compound  space group  theory  remark  result  experiment
RbCdSbI<sub>6</sub>  #149  r2SCAN+rVV10  -  magnitude of the I quadrupole coupling constant 542 MHz; highest ν<sub>NQR</sub>(I) 146 MHz  -
Bi<sub>2</sub>O<sub>3</sub>(010) [P2<sub>1</sub>/c]/GdNbO<sub>4</sub>(010) [C2/c] heterostructure  -  r2SCAN+rVV10 with HSE06 band edges  4f levels left out  E<sub>v</sub>(Bi<sub>2</sub>O<sub>3</sub>) - E<sub>v</sub>(GdNbO<sub>4</sub>) 1.64 eV  -
Au(001)/Al<sub>2</sub>O<sub>3</sub>(100) (β-gallia type) interface  -  r2SCAN+rVV10  this method failed a lab check: a work of adhesion's change between two substrates  interfacial work of separation 0.56 J/m2; adhesion work (no more than twice the surface energy of the metal) 0.56 J/m2; contact angle θ 127 °  Au on Al2O3: work of adhesion 0.265 J/m² (liquid metal, sessile drop)
Ag3Co3SeS5  Cm  PBEsol  -  ΔE<sub>f</sub> -0.35 eV atom⁻¹  -